Calculated properties

| formula | functional | remark | harmonic phonon specific heat at 500 K [J g⁻¹ K⁻¹] | harmonic phonon specific heat at 600 K [J g⁻¹ K⁻¹] |
|---|---|---|---|---|
| amorphous La50Ti50 | DFT-r2SCAN | a learned potential made the glass; the alloy has partly unmixed | 0.264 | 0.265 |